crystal, method, hole transport relaxation time τh [fs], "μh (best axis, full matrix elements) [cm²/(V s)]", thermopower magnitude at a hole density of 10¹⁸ cm⁻³ from the same model [μV K⁻¹], HSE06 valence-band density-of-states mass [mₑ], electron mobility weighted by the density-of-states effective mass to the power 3/2 [cm²/(V s)], hole weighted mobility μw (mobility × DOS mass^(3/2)) [cm²/(V s)]
3C-AlN, "PBEsol, with HSE06's band energies", 20, 26, 700, 7.01, 390, 480